r²SCAN+D3(BJ) run on InCl3 (C2/m) finished: volume of the conventional unit cell (16 atoms) = 422.4 Å³
r²SCAN+rVV10 run on Mg(OH)2 (Pmn21) finished: volume of the conventional unit cell (10 atoms) = 75.70 Å³
DFT (r2SCAN) run on orthorhombic LiMnTe₂ (Pnnm) finished: volume of the unit cell (Z = 2) = 193.5 Å³
DFT (PBEsol) run on monoclinic Nb₃VPt₄Si₄ (Pm) finished: unit cell volume (Z = 1) = 177.0 Å³, volume per atom = 14.75 Å³
vdW-DF-cx run on hexagonal Sc₃CuZn₃Si₂ (P6̄2m) finished: cell volume (9 atoms) = 143.2 Å³
DFT (r2SCAN) run on rhombohedral PrAl₃(BO₃)₄ (R32) finished: volume of the conventional unit cell (hexagonal axes) = 555.6 Å³, number of atoms in the cell = 60, volume per atom = 9.260 Å³
r²SCAN+U run on triclinic Y₇CuMn₈Te₈O₄₈ (P1) finished: unit-cell volume (Z = 1) = 882.7 Å³, volume per atom = 12.26 Å³
EAM (force field) run on cubic Ni₇Pd (Fm3̄m) finished: volume of the unit cell (Z = 4) = 367.2 Å³, volume per atom = 11.48 Å³
r²SCAN+rVV10 run on trigonal Si₇C₇F (P3̄m1) finished: unit cell volume (30 atoms) = 315.3 Å³
DFT (PBEsol) run on monoclinic Ta₂Nb₃N₅ (C2/m) finished: cell volume = 210.8 Å³, number of formula units Z = 2
DFT (PBEsol) run on TaNbN2 (Cm) finished: unit-cell volume = 305.1 Å³, number of atoms in the cell = 24, volume per atom = 12.71 Å³
DFT (r2SCAN) run on monoclinic Al₂SiO₂N₂ (Pm) finished: unit cell volume = 156.1 Å³, number of formula units Z = 2, volume per atom = 11.15 Å³